compound & symmetry & method & result \\
\hline
AlInPAs & P3m1 & r²SCAN & unit-cell volume 96.72 Å³; number of formula units Z 1 \\
Rh6Sc2B & Fm-3m & r²SCAN & volume of the unit cell (Z = 4) 505.4 Å³ \\